First-principles data

With DFT-r2SCAN, we obtain for iron-aluminum-boron glass (65 at.% Fe, 20 at.% Al and 15 at.% B) (remark: a learned potential made the glass; this method failed its lab check) a phononic thermal conductivity kph at room temperature of 0.84 W/(m·K).